Calculated properties

## tetragonal AgInGeSe4 in I-4, positive charge carriers (holes)
r2SCAN + spin-orbit coupling results
highest power factor normalised by the relaxation time at 300 K: 31 ×10¹⁰ W/(m K² s)
highest power factor normalised by the relaxation time at 600 K: 42 ×10¹⁰ W/(m K² s)
highest power factor normalised by the relaxation time at 900 K: 44 ×10¹⁰ W/(m K² s)

## tetragonal ordered Ge0.25Si0.75 in P-4m2, positive charge carriers (holes)
HSE06 + spin-orbit coupling results
maximum PF/τ at 300 K with a Seebeck coefficient of at least 100 μV/K in magnitude: 12 ×10¹⁰ W/(m K² s)

## LaYCu2O2S2 in P4mm, electrons
HSE06 + spin-orbit coupling results
maximum PF/τ at 900 K with a Seebeck coefficient of at least 100 μV/K in magnitude: 24 ×10¹⁰ W/(m K² s)

## triclinic Bi3O5 in P-1, conduction electrons
r2SCAN + spin-orbit coupling results
highest power factor normalised by the relaxation time at 300 K: 19 ×10¹⁰ W/(m K² s)
highest power factor normalised by the relaxation time at 600 K: 32 ×10¹⁰ W/(m K² s)
highest power factor normalised by the relaxation time at 900 K: 38 ×10¹⁰ W/(m K² s)